DFT results

Ni$_8$Sn (space group No. 139) by DFT (LDA) (remark: doubtful) → cell volume 196.9 Å³, number of formula units Z 2
Cs2SeBr6 (space group Fm-3m) by DFT-PBE → volume of the unit cell (36 atoms) 1376 Å³, volume per atom 38.22 Å³
Sc$_2$InN$_3$ (space group No. 139) by DFT-PBEsol → conventional cell volume (12 atoms) 139.8 Å³, volume per atom 11.65 Å³
MgHgS$_2$ (space group No. 160) by DFT (LDA) → unit cell volume (hexagonal axes) 279.9 Å³, number of formula units Z 3